{"compound": "tetragonal Ba5OSe4", "space_group": "I4, #79", "method": "r2SCAN+rVV10", "per-atom electron population of the occupied Ba(5p) states": 6.0, "VBM-referenced center of mass of the occupied Ba 5p partial DOS [eV]": -11.87, "per-atom electron population of the occupied O(2p) states": 5.4, "VBM-referenced center of mass of the occupied O 2p partial DOS [eV]": -0.95, "per-atom electron population of the occupied Se(4p) states": 5.4, "VBM-referenced center of mass of the occupied Se 4p partial DOS [eV]": -0.88}
{"compound": "hexagonal Ti3RhIr2Ga3", "space_group": "P-62m, #189", "method": "DFT (r2SCAN)", "per-atom electron population of the occupied Ti(3d) states": 2.8, "mean energy of the filled titanium 3d states measured from the Fermi level [eV]": -2.27, "per-atom electron population of the occupied Rh(4d) states": 8.3, "mean energy of the filled rhodium 4d states measured from the Fermi level [eV]": -3.18, "per-atom electron population of the occupied Ir(5d) states": 7.9, "mean energy of the filled iridium 5d states measured from the Fermi level [eV]": -3.39}
{"compound": "Au2InAl3", "space_group": "P-4m2", "method": "DFT (r2SCAN)", "per-atom electron population of the occupied Al(3p) states": 2.2, "mean energy of the filled aluminum 3p states measured from the Fermi level [eV]": -3.79}
{"compound": "tetragonal Ni5AgGa4", "space_group": "P4/mmm, #123", "method": "DFT (r2SCAN)", "per-atom electron population of the occupied Ni(3d) states": 8.9, "mean energy of the filled nickel 3d states measured from the Fermi level [eV]": -2.00, "per-atom electron population of the occupied Ag(4d) states": 9.8, "mean energy of the filled silver 4d states measured from the Fermi level [eV]": -4.88, "per-atom electron population of the occupied Ga(4s) states": 1.1, "mean energy of the filled gallium 4s states measured from the Fermi level [eV]": -7.80}
{"compound": "tetragonal Ti2RuGe2", "space_group": "P4/mbm, #127", "method": "DFT (r2SCAN)", "per-atom electron population of the occupied Ge(4p) states": 3.0, "mean energy of the filled germanium 4p states measured from the Fermi level [eV]": -3.87}
{"compound": "triclinic C12H44Cl12In2N6O4", "space_group": "P-1, #2", "method": "r2SCAN+rVV10", "per-atom electron population of the occupied In(5p) states": 0.8, "VBM-referenced center of mass of the occupied In 5p partial DOS [eV]": -2.03, "per-atom electron population of the occupied C(2p) states": 2.9, "VBM-referenced center of mass of the occupied C 2p partial DOS [eV]": -4.83, "per-atom electron population of the occupied O(2p) states": 5.0, "VBM-referenced center of mass of the occupied O 2p partial DOS [eV]": -3.49}
{"compound": "rhombohedral CaGa2SnO6", "space_group": "R3, #146", "method": "DFT (r2SCAN)", "per-atom electron population of the occupied Ga(4s) states": 0.6, "VBM-referenced center of mass of the occupied Ga 4s partial DOS [eV]": -5.51, "per-atom electron population of the occupied Ga(4p) states": 0.8, "VBM-referenced center of mass of the occupied Ga 4p partial DOS [eV]": -3.19, "per-atom electron population of the occupied Sn(5s) states": 0.7, "VBM-referenced center of mass of the occupied Sn 5s partial DOS [eV]": -5.85}
{"compound": "tetragonal Cs3RuOF5", "space_group": "I4mm, #107", "method": "DFT (r2SCAN)", "per-atom electron population of the occupied Cs(5p) states": 5.9, "VBM-referenced center of mass of the occupied Cs 5p partial DOS [eV]": -8.40, "per-atom electron population of the occupied Ru(4d) states": 5.8, "VBM-referenced center of mass of the occupied Ru 4d partial DOS [eV]": -3.18, "per-atom electron population of the occupied O(2p) states": 4.8, "VBM-referenced center of mass of the occupied O 2p partial DOS [eV]": -3.27}
{"compound": "tetragonal NH4TlCl4", "space_group": "I41/a, #88", "method": "r2SCAN+rVV10", "per-atom electron population of the occupied H(1s) states": 0.5, "VBM-referenced center of mass of the occupied H 1s partial DOS [eV]": -6.93, "per-atom electron population of the occupied Cl(3p) states": 5.4, "VBM-referenced center of mass of the occupied Cl 3p partial DOS [eV]": -0.93}
{"compound": "trigonal Hf4CAs2N", "space_group": "P-3m1, #164", "method": "DFT (r2SCAN)", "per-atom electron population of the occupied Hf(5d) states": 2.8, "mean energy of the filled hafnium 5d states measured from the Fermi level [eV]": -3.28, "per-atom electron population of the occupied C(2p) states": 3.4, "mean energy of the filled carbon 2p states measured from the Fermi level [eV]": -3.41, "per-atom electron population of the occupied As(4s) states": 1.5, "mean energy of the filled arsenic 4s states measured from the Fermi level [eV]": -11.40}
{"compound": "monoclinic SrLa2IrO6", "space_group": "P21/c, #14", "method": "DFT (r2SCAN)", "per-atom electron population of the occupied O(2p) states": 4.9, "VBM-referenced center of mass of the occupied O 2p partial DOS [eV]": -3.61}
{"compound": "tetragonal SrNi2P2", "space_group": "I4/mmm, #139", "method": "DFT (r2SCAN)", "per-atom electron population of the occupied Ni(3d) states": 8.9, "mean energy of the filled nickel 3d states measured from the Fermi level [eV]": -2.56, "per-atom electron population of the occupied P(3p) states": 4.1, "mean energy of the filled phosphorus 3p states measured from the Fermi level [eV]": -4.13}
{"compound": "orthorhombic ThVB4", "space_group": "Cmmm, #65", "method": "DFT (r2SCAN)", "per-atom electron population of the occupied Th(6d) states": 2.5, "mean energy of the filled thorium 6d states measured from the Fermi level [eV]": -3.63, "per-atom electron population of the occupied Th(5f) states": 0.6, "mean energy of the filled thorium 5f states measured from the Fermi level [eV]": -2.23, "per-atom electron population of the occupied V(3d) states": 3.8, "mean energy of the filled vanadium 3d states measured from the Fermi level [eV]": -1.76}
{"compound": "orthorhombic Sc2Co3Al9", "space_group": "Cmcm, #63", "method": "DFT (r2SCAN)", "per-atom electron population of the occupied Sc(3d) states": 2.0, "mean energy of the filled scandium 3d states measured from the Fermi level [eV]": -1.85, "per-atom electron population of the occupied Co(3d) states": 8.1, "mean energy of the filled cobalt 3d states measured from the Fermi level [eV]": -1.59, "per-atom electron population of the occupied Al(3p) states": 2.3, "mean energy of the filled aluminum 3p states measured from the Fermi level [eV]": -3.53}
{"compound": "YUSi2O8", "space_group": "I-4m2", "method": "r2SCAN+U", "per-atom electron population of the occupied Si(3p) states": 0.8, "VBM-referenced center of mass of the occupied Si 3p partial DOS [eV]": -4.62, "per-atom electron population of the occupied O(2p) states": 4.9, "VBM-referenced center of mass of the occupied O 2p partial DOS [eV]": -3.00}
{"compound": "orthorhombic MnNbTe5", "space_group": "Cmcm, #63", "method": "r2SCAN+rVV10", "per-atom electron population of the occupied Mn(3d) states": 5.5, "mean energy of the filled manganese 3d states measured from the Fermi level [eV]": -3.32, "per-atom electron population of the occupied Nb(4d) states": 4.3, "mean energy of the filled niobium 4d states measured from the Fermi level [eV]": -2.74, "per-atom electron population of the occupied Te(5s) states": 1.9, "mean energy of the filled tellurium 5s states measured from the Fermi level [eV]": -11.38}
{"compound": "BaMg30CoO32", "space_group": "P4/mmm", "method": "r2SCAN+U", "per-atom electron population of the occupied Ba(5p) states": 5.6, "VBM-referenced center of mass of the occupied Ba 5p partial DOS [eV]": -10.63, "per-atom electron population of the occupied Co(3d) states": 7.2, "VBM-referenced center of mass of the occupied Co 3d partial DOS [eV]": -2.99, "per-atom electron population of the occupied O(2p) states": 5.5, "VBM-referenced center of mass of the occupied O 2p partial DOS [eV]": -3.64}
{"compound": "Na2Tl", "space_group": "C2221", "method": "DFT (r2SCAN)", "per-atom electron population of the occupied Tl(6s) states": 1.6, "mean energy of the filled thallium 6s states measured from the Fermi level [eV]": -6.23, "per-atom electron population of the occupied Tl(6p) states": 2.4, "mean energy of the filled thallium 6p states measured from the Fermi level [eV]": -1.43}
{"compound": "monoclinic Sr3Ga2Ge2", "space_group": "C2/m, #12", "method": "DFT (r2SCAN)", "per-atom electron population of the occupied Ga(4s) states": 1.2, "mean energy of the filled gallium 4s states measured from the Fermi level [eV]": -6.58, "per-atom electron population of the occupied Ga(4p) states": 2.6, "mean energy of the filled gallium 4p states measured from the Fermi level [eV]": -2.41, "per-atom electron population of the occupied Ge(4s) states": 1.6, "mean energy of the filled germanium 4s states measured from the Fermi level [eV]": -8.08}
{"compound": "LaEuCuO4", "space_group": "I4mm", "method": "r2SCAN+U", "per-atom electron population of the occupied Eu(4f) states": 6.2, "VBM-referenced center of mass of the occupied Eu 4f partial DOS [eV]": -0.85, "per-atom electron population of the occupied Cu(3d) states": 9.2, "VBM-referenced center of mass of the occupied Cu 3d partial DOS [eV]": -4.18, "per-atom electron population of the occupied O(2p) states": 4.8, "VBM-referenced center of mass of the occupied O 2p partial DOS [eV]": -2.12}
{"compound": "orthorhombic Y3Mg2Ir2PdZn", "space_group": "Amm2, #38", "method": "DFT (r2SCAN)", "per-atom electron population of the occupied Zn(3d) states": 10, "mean energy of the filled zinc 3d states measured from the Fermi level [eV]": -7.31}
{"compound": "La5Fe2Bi", "space_group": "Fmmm", "method": "DFT (r2SCAN)", "per-atom electron population of the occupied Bi(6s) states": 1.6, "mean energy of the filled bismuth 6s states measured from the Fermi level [eV]": -10.97, "per-atom electron population of the occupied Bi(6p) states": 3.7, "mean energy of the filled bismuth 6p states measured from the Fermi level [eV]": -2.59}
{"compound": "K2BaHg2Se4", "space_group": "C2/m", "method": "r2SCAN+rVV10", "per-atom electron population of the occupied K(3p) states": 6.0, "VBM-referenced center of mass of the occupied K 3p partial DOS [eV]": -13.57, "per-atom electron population of the occupied Ba(5p) states": 6.0, "VBM-referenced center of mass of the occupied Ba 5p partial DOS [eV]": -12.24, "per-atom electron population of the occupied Hg(5d) states": 10, "VBM-referenced center of mass of the occupied Hg 5d partial DOS [eV]": -6.60}
{"compound": "RbPb2NpI8", "space_group": "P2/m", "method": "r2SCAN+U", "per-atom electron population of the occupied Rb(4p) states": 6.0, "VBM-referenced center of mass of the occupied Rb 4p partial DOS [eV]": -10.04, "per-atom electron population of the occupied Pb(6s) states": 2.0, "VBM-referenced center of mass of the occupied Pb 6s partial DOS [eV]": -7.23, "per-atom electron population of the occupied Pb(6p) states": 1.5, "per-atom electron population of the occupied Np(6d) states": 1.8}